Calculations on tetragonal CrAg3Te4 (P-42m, No. 111) with r2SCAN (remark: another spin order may be lower) yield a net magnetic moment of 1.36 μB/formula unit.

With HSEsol, we obtain for rhombohedral K3Cu3PN (R3m, No. 160) a net magnetic moment of 0.00 μB/formula unit.

Calculations on tetragonal CuFeO2 (I-42d, No. 122) with r2SCAN+U yield a total magnetic moment of 0.00 μB/formula unit.

With r2SCAN+rVV10, we obtain for rhombohedral BeAlO2(OH) (R3m, No. 160) a net magnetic moment of 0.00 μB/formula unit.